DFT results

VASP (PBE, half hole) predicts that the oxygen-bridged dimer F-Si(O)-O-Si-NH2 strained by +1% has a ΔEB(Si 2p) of the right atom of 1.37 eV.

Quantum ESPRESSO (PBE, equivalent core) gives the Si dimer terminated by H on the left atom and F on the right a ΔEB(Si 2p) of the right atom of 1.08 eV.